Simulation summary

Task: estimate the r2SCAN with HSE06 band edges result for a missing lead atom in trigonal PbVSbO6 [P312] (under the most favorable growth conditions for the defect) (remark: further charges may be stable; The perfect crystal gains by a distortion that a defect or a carrier set off in another calculation, so it is probably unstable at 0 K, and these numbers are for the undistorted form).
Answer: E_form at the VBM (q = +2) 2.14 eV, E_form at the VBM (q = 0) 3.01 eV and E_form at the VBM (q = -2) 3.44 eV